monoclinic ordered CdSiAs0.5P1.5 (C2), Al atom occupying a Si lattice site, Δμ at the growth limit of lowest defect ΔH_f
functional: r2SCAN with HSE06 band edges
formation energy with the Fermi level at midgap: 0.27 eV

monoclinic scandium tungsten molybdenum carbide Sc2WMoC3 (Cm)
functional: DFT-r2SCAN
elastic constant C46: -10.1 GPa

orthorhombic ordered In0.875Ga0.125P0.5As0.5 (Pmm2), neutral In vacancy (site 2 of 4), cell size N_atoms = 32
functional: DFT-r2SCAN
computed widest band gap in the vicinity of the Fermi level: 0.601 eV
computed HOMO-LUMO energy gap ΔE_HL: 0.000 eV

tetragonal TaOs4Al3 intermetallic (I4/mmm)
functional: DFT-r2SCAN
shear modulus: 138 GPa
elastic modulus (E): 354 GPa

(0001)-oriented trigonal gallium aluminum oxide Ga2Al4O9 surface (P-3c1), terminated by Ga over 3 O and, on the other side, terminated by Al over 3 O and Al
functional: DFT-r2SCAN
avg. surface energy γ_s: 1.52 J/m2
bulk CBM minus lowest unoccupied surface-state energy: 0.93 eV
mean direction-averaged surface stress (tensile positive): -3.4 N/m

MnPt6In (Fm-3m)
functional: r2SCAN with spin–orbit coupling
orbital moment μ_L of Pt for spins parallel to the c axis: -0.014 μ_B
orbital magnetic moment of platinum with spins along the a axis: -0.015 μ_B

monoclinic rubidium magnesium manganese chloride RbMgMnCl5 (C2/c)
functional: r2SCAN+U+rVV10
energy above the convex hull: 55 meV atom⁻¹
calculated density: 2.65 g/cm3

sphalerite zinc telluride, Al-Cl pair (Al_Zn–Cl_Te)
functional: DFT-HSE06
remark: the host may rearrange around Al_Zn–Cl_Te(0); Al_Zn–Cl_Te can rearrange into a lower defect
metastable (+1/0) thermodynamic transition level above the valence band edge: 0.99 eV
metastable (+1/0) thermodynamic transition level below the conduction band edge: 1.24 eV

chalcopyrite lithium aluminum telluride
functional: r2SCANh
computed energy band gap: 3.2 eV

hexagonal hafnium gallium nitride Hf2GaN (P63/mmc)
functional: DFT-PBEsol
lowest Γ-point phonon frequency excluding acoustic modes (imaginary reported as negative): 57.68 cm⁻¹

Ag(111) [Fm-3m] on a Tb2O2Te(103) [I4/mmm] substrate
functional: r2SCAN+rVV10 with HSE06 band edges
remark: this method failed a lab check: a barrier's change between two metals on one substrate; 4f levels left out
n-SBH: 0.726 eV
p-SBH: 1.04 eV

Zr6FeAl2 in contact with AlN(000-1)
functional: r2SCAN with HSE06 band edges
remark: this method failed its lab check
n-SBH: 1.84 eV
p-SBH: 3.77 eV

orthorhombic hafnium pentatelluride (HfTe5) (Cmcm)
functional: r2SCAN+D4
calculated density: 6.62 g/cm3
signed distance to the hull of all other phases (positive above): -13 meV atom⁻¹
electronic DOS g(E_F): 0.03 per eV per atom
measured: density 6.858 g/cm³ (X-ray lattice constants)

hexagonal Sr2YZn6 intermetallic (P6/mmm)
functional: DFT-r2SCAN
unscreened free-electron (Drude) plasma energy: 5.00 eV
lowest principal unscreened plasma frequency: 4.75 eV
lowest plasmon excitation energy: 11.40 eV
plasmonic quality factor −ε_1/ε_2 at 633 nm: 1.4
solar absorptance of an opaque sample: 29 %
visible light transmittance of a 10 nm film: 49 %

Y2PdGeSi (C2/m)
functional: DFT-r2SCAN
Curie temperature: 137 K
magnetic ordering temperature in the mean-field approximation: 221 K
paramagnetic Curie temperature θ_p: 221 K
total magnon bandwidth W_mag: 301 meV

tetragonal Ti5Fe intermetallic (P4/mmm)
functional: MACE-MPA-0 (machine-learned potential)
C44: 67.94 GPa
ν_VRH: 0.355
v_L (polycrystal): 6.258 km/s
v_t (polycrystal): 2.970 km/s
θ_D from elastic constants: 396.9 K